When HfSn3S7Se in P3m1 is calculated with mTASK, the conduction-band effective mass is 0.59 m0.
We ran r²SCAN+U+rVV10 on NaFe2(SO3)2(OH)·H2O in P-1 and found that its C$_{44}$ is 17.8 GPa, its C$_{55}$ is 20.9 GPa, its C$_{66}$ is 26.3 GPa, its C$_{14}$ is -11.4 GPa, its C$_{15}$ is 5.7 GPa and its C$_{16}$ is 6.1 GPa.
When brownmillerite-type Ca$_{2}$MnAlO$_{5}$ is calculated with r²SCAN+U, the m(Mn) is 3.36 μ_B.
We ran HSE06 on LuHfCN in P4/mmm and found that its calculated bandgap is 0.00 eV.
When LaMgNiSi$_{2}$ in I$\bar{4}$m2 is calculated with r²SCAN, the absolute value of the nuclear quadrupole coupling constant of magnesium is 2.21 MHz, the highest pure quadrupole resonance frequency of magnesium is 0.662 MHz, the V$_{zz}$ at the Ni nucleus is 0.28 ×10²¹ V/m², the Ni quadrupolar asymmetry parameter η$_{Q}$ is 0.00, the absolute value of the nuclear quadrupole coupling constant of nickel is 1.10 MHz and the highest pure quadrupole resonance frequency of nickel is 0.548 MHz.
When Mg$_{16}$TaAl$_{12}$ in R3m is calculated with r²SCAN, the (ρλ)_max (worst transport axis) is 28.4 ×10⁻¹⁶ Ω m².
We ran r²SCAN+rVV10 with HSE06 band edges on Fm-3m NbN(100) on Pnma Mg2SiO4(100) (remark: this method failed a lab check: a barrier's change between two metals on one substrate) and found that its φ$_{Bn}$ is 1.87 eV and its φ$_{Bp}$ is 4.91 eV.
We ran r²SCAN+SOC on holes in SrAg$_{2}$GeSe$_{2}$S$_{2}$ in C2 (remark: The undoped crystal's own electrons and holes change the coefficient by 10 μV/K or more up to 10¹⁸ per cm³ at 900 K, and the second set's often at heavier doping and lower temperature too. Those values hang on the gap, and on giving electrons and holes the same relaxation time. r2SCAN usually makes a gap too narrow. HSE06 gives these bands a gap of 1.09 eV) and found that its 300 K Seebeck coefficient when doped to 1e+18 carriers per cubic centimeter is 387 μV K⁻¹, its 300 K Seebeck coefficient when doped to 1e+19 carriers per cubic centimeter is 198 μV K⁻¹ and its 300 K Seebeck coefficient when doped to 1e+20 carriers per cubic centimeter is 62 μV K⁻¹.